First-principles data

According to SCAN+rVV10, CdPbS2 [P4/mmm, #123] has a cell volume V of 92.57 Å³ and a number of atoms in the cell of 4.
According to vdW-DF2, ZrIn2Zn [I4/mmm, #139] has a unit cell volume (Z = 2) of 184.7 Å³.
According to SevenNet-0 (machine-learned potential), Ca3AsPO8 [R3m] has a cell volume V (hexagonal axes) of 487.3 Å³ and a number of atoms in the cell of 39.
At the DFT (r2SCAN) level, RhPt3Al [Cmcm] shows a unit-cell volume (Z = 4) of 291.8 Å³.
According to DFT-PBE, GdOF [R-3m] has a volume of the unit cell (hexagonal axes, Z = 6) of 254.9 Å³.
According to DFT (r2SCAN), TiCrB8 [Pmmm, #47] has a volume of the conventional unit cell (Z = 1) of 80.20 Å³ and a volume per atom of 8.020 Å³.
At the r2SCAN+D3(BJ) level, InGa3SbAs3 [Amm2, #38] shows a unit cell volume of 403.9 Å³, a number of formula units Z of 2 and a volume per atom of 25.24 Å³.
According to PET-OMat-S (machine-learned potential), Ga2AlAs2Sb [Cm, #8] has a unit cell volume (12 atoms) of 308.3 Å³.